Simulation summary

trigonal ThPtS2 in P3m1
functional: HSE06, on rev-vdW-DF2's cells
HSE06 energy gap variation ΔE_g upon 1% in-plane stretching: -33.1 meV